Simulation summary

At the r2SCAN+rVV10 level, NbNi2TeSe2 (P21/m) shows a mean Bader charge (Ni) of 0.01 e, a mean Bader charge (Nb) of 1.45 e, a mean Bader charge (Te) of -0.17 e and a mean Bader charge (Se) of -0.64 e.

At the DFT (PBEsol) level, TaNbV3 (Cm) (at 12 GPa) shows a lowest optical phonon at the zone centre (negative if imaginary) of 143.3 cm⁻¹.

According to r2SCAN meta-GGA, the (102) face of LaPdCuSi₂ (I-4m2) has a surface energy of 1.35 J/m².

At the r2SCAN+rVV10 level, ordered Ba₀.₅Sr₀.₅LaSe₂ (P2/m) shows an interband ε2 (0.5 eV) of 7.7, an interband ε2 (0.75 eV) of 3.9, an interband ε2 (1 eV) of 1.4, an interband ε2 (1.25 eV) of 1.0, an interband ε2 (1.5 eV) of 1.2 and an interband ε2 (2 eV) of 1.7.

According to HISS, AgCu₂PS₄ (I-42m) has a calculated smallest direct gap of 3.141 eV.

According to r2SCAN meta-GGA, TiZn (P4/mmm) has an interband ε2 (3 eV) of 15 and an interband ε2 (5 eV) of 5.3.

At the r2SCAN meta-GGA level, Ca₅Y (P4/mmm) shows a net moment of 0.00 μB per atom.

At the GW (G0W0@r2SCAN) level, ordered BaHf₀.₂₅Ti₀.₇₅O₃ (I4mm) shows a quasiparticle weight at valence top of 0.74, a quasiparticle weight at conduction bottom of 0.75 and a calculated band gap with spin-orbit coupling of 3.85 eV.